Simulation summary

Ag$_{4}$SbS$_{4}$ (Cmcm)
functional: r2SCAN
N(E$_{F}$): 0.17 per eV per atom

Sc6O5 (C2/m)
functional: r2SCAN
a-axis lattice constant: 5.473 Å
lattice parameter b: 9.443 Å
unit-cell parameter c: 5.462 Å
density ρ: 4.368 g/cm3
⟨d$_{NN}$⟩: 2.204 Å
conventional unit cell angle β: 109.6 °

Ag2ZnSnS4 (I-42m)
functional: N12-SX
calculated largest spacing between adjacent energy levels near the Fermi level: 1.386 eV
calculated gap between the highest occupied and lowest unoccupied levels: 1.386 eV

hexagonal La$_{2}$O$_{3}$ (P-3m1), La monovacancy
functional: HSE06
remark: the host may rearrange around v_La(-1)
(-1/-3) defect level above the top of the valence band: 1.54 eV
(-1/-3) defect level below the bottom of the conduction band: 3.77 eV

tetragonal LaCuOS(001)/orthorhombic Sb$_{2}$Se$_{3}$(100) junction, lattice match 2
functional: r²SCAN+rVV10
W$_{sep}$: 0.737 J m⁻²
shortest interatomic distance across the interface: 2.38 Å
potential step due to the interface dipole: 0.120 eV

chalcopyrite ZnGeP2 (I-42d), P vacancy
functional: r²SCAN with HSE06 band edges
remark: further charges may be stable
(0/-1) defect level above the top of the valence band: 0.90 eV
(0/-1) defect level below the bottom of the conduction band: 0.99 eV

Cu$_{8}$Ge (I4/mmm)
functional: r²SCAN+rVV10
elongation of the equilibrium morphology: 1.03
degree of flatness of the equilibrium particle shape: 1
largest {hkl} Wulff area fraction: 51 %
mean specific surface energy of the Wulff polyhedron: 1.73 J m⁻²
ΔE$_{f}$ (5 nm particle): 0.164 eV/atom
equilibrium morphology sphericity: 0.95

K$_{5}$H$_{4}$F (Immm)
functional: r²SCAN+rVV10
formation energy: -0.83 eV/atom

KSn$_{2}$Sb$_{2}$ (R-3m)
functional: r2SCAN
formation energy: -0.26 eV/atom

Cs2RbAg3Bi2 (R-3m)
functional: r²SCAN+rVV10
distance to the convex hull: 40 meV atom⁻¹
crystal binding energy relative to isolated atoms: 2.42 eV/atom
density ρ: 6.19 g/cm3
spin-orbit-corrected formation energy per atom: -0.287 eV/atom

Ba2GaRuO6 (Fm-3m)
functional: r2SCAN
EFG tensor eigenvalue V$_{zz}$ for O: 10.9 ×10²¹ V/m²
electric field gradient asymmetry η at the oxygen nucleus: 0.01
magnitude of the O quadrupole coupling constant: 6.72 MHz
frequency of the uppermost O NQR line: 2.02 MHz

Pd$_{8}$Sn$_{2}$As (P4/mmm)
functional: r2SCAN
interband imaginary permittivity ε″ at 0.5 eV: 37
interband imaginary permittivity ε″ at 0.75 eV: 39
interband imaginary permittivity ε″ at 1 eV: 59
interband imaginary permittivity ε″ at 1.25 eV: 49
interband imaginary permittivity ε″ at 1.5 eV: 39
interband imaginary permittivity ε″ at 2 eV: 27